Simulation summary

Q: What does r²SCAN give for Ag4CuTe3Se8 (space group C2/m)?
A: The unscreened plasma frequency is 2.81 eV, the root-mean-square Fermi velocity is 3.72 ×10⁵ m/s, the product of electrical resistivity ρ and carrier mean free path λ is 26.2 ×10⁻¹⁶ Ω m², the lowest plasma frequency ω$_p$ is 2.38 eV, the maximum plasma energy ħω_p is 3.25 eV and the product of resistivity and electron mean free path along the most favourable axis is 22.0 ×10⁻¹⁶ Ω m².

Q: What does r²SCAN give for Ca$_2$RuN$_3$ (calcium ruthenium nitride) (space group Cmce, No. 64)?
A: The PDOS(E$_F$) of calcium 3d orbitals per eV per atom of Ca is 0.20, the PDOS(E$_F$) of ruthenium 4d orbitals per eV per atom of Ru is 1.11 and the PDOS(E$_F$) of nitrogen 2p orbitals per eV per atom of N is 0.32.

Task: estimate the r²SCAN+rVV10 result for LaYSbTe (space group R3m).
Answer: PDOS(E$_F$) of tellurium 5p orbitals per eV per atom of Te 0.071

Q: What does r²SCAN give for Sc$_5$Ge$_2$ (scandium germanide) (space group C2/c, No. 15)?
A: The rigidity modulus is 43 GPa.

Task: estimate the r²SCAN result for the Nb-Ni-Pt compound Nb$_2$NiPt$_9$ (space group P4/mmm, No. 123).
Answer: E$_{form}$ -0.52 eV/atom

Q: What does r²SCAN give for 211 MAX phase AlCNb$_2$ (T/K = 600) (remark: metallic, and in good metals electrons carry most of the heat; by r2SCAN, their part is 45 W/(m K) at 300 K; the lattice part leaves out scattering by electrons, so may be too high)?
A: The phonon thermal conductivity is 18 W/m-K, the lattice thermal conductivity without isotope scattering is 18 W/m-K, the polycrystalline lattice thermal conductivity (100 nm grain size) is 13 W/m-K, the lattice thermal diffusivity (D$_{lat}$) is 6.6 mm²/s, the constant-volume heat capacity is 2.68 MJ/(m³ K) and the specific-heat-weighted anharmonic phonon linewidth in percent of frequency is 0.67.

Q: What does r²SCAN+rVV10 give for a (101) slab of BeSnSb$_2$ (beryllium tin antimonide) (space group I$\bar{4}$2d, No. 122) (Sn-terminated, with Sb beneath, from the bulk band edges)?
A: The surface electron affinity (EA) is 4.24 eV.

Q: What does r²SCAN give for the Ba-Ag-Al compound Ba$_2$Ag$_2$Al (space group C2/c, No. 15)?
A: The electric field gradient V$_{zz}$ at Al is -0.23 ×10²¹ V/m², the EFG asymmetry (Al) is 0.16, the modulus of the aluminum nuclear quadrupole coupling e²Qq/h is 0.830 MHz and the Al NQR frequency ν$_{NQR}$ (highest line) is 0.248 MHz.

Q: What does r²SCAN + spin-orbit coupling give for NaCdInCl$_6$ (sodium cadmium indium chloride) (space group P$\bar{3}$1c, No. 163)?
A: The valence-band spin splitting Δ$_v$ is 0.00 meV, the valence-band linear Rashba/Dresselhaus spin-splitting coefficient is 0.00 eV Å, the conduction-band spin splitting is 0.00 meV and the spin-splitting parameter α of the conduction band is 0.00 eV Å.

Task: estimate the r²SCAN with HSE06 band edges result for S on O's site in Sm2Ti2O5S2 (space group I4/mmm) (site 2a at 0 0 0) (remark: 4f levels left out).
Answer: trap level E$_t$ − E$_v$ (+/0) 0.07 eV and trap depth E$_c$ − E$_t$ (+/0) 1.91 eV

Q: What does HSE06 give for Ag$_2$F$_3$LiMoO$_3$ (space group R3, No. 146)?
A: The E$_{form}$ is -1.85 eV/atom.

Q: What does r²SCAN give for MnAlCr$_2$Se$_6$ (manganese aluminum chromium selenide) (space group R3, No. 146)?
A: The electric field gradient V$_{zz}$ at Mn is 0.00 ×10²¹ V/m², the electric field gradient V$_{zz}$ at Al is 0.47 ×10²¹ V/m², the EFG asymmetry (Al) is 0.00, the modulus of the aluminum nuclear quadrupole coupling e²Qq/h is 1.66 MHz and the Al NQR frequency ν$_{NQR}$ (highest line) is 0.499 MHz.